Ca(N3)2 (calcium azide) (space group Fddd, no. 70) by GW (G0W0@r2SCAN) => calculated lowest direct bandgap 6.69 eV, quasiparticle weight at the valence band maximum 0.80, Z_CBM 0.83
Cs3K2IrO6 (space group C2/m) by HSE06 => calculated lowest direct bandgap 0.97 eV